Calculated properties

When B on Si's site next to P on Si's site in 4H-SiC (space group P63mc) is calculated with HSE06 (remark: shallow levels aren't counted), the energetically favoured charge state throughout the gap is 0 e.
We ran HSE06 on the B_Ga-B_Ga associate in GaAs (gallium(III) arsenide) (remark: shallow levels aren't counted) and found that its energetically favoured charge state throughout the gap is 0 e.
When the B_Si-B_Si associate in zinc blende SiGe (compositionally ordered alloy) is calculated with HSE06 (remark: B_Si–B_Si(-2) can rearrange into a lower defect; shallow levels aren't counted), the energetically favoured charge state throughout the gap is -2 e.